compound, space group, functional, density of states at the Fermi level with spin-orbit coupling [per eV per atom]
Ag2SbSiTe4, #42, r2SCAN+rVV10, 0.20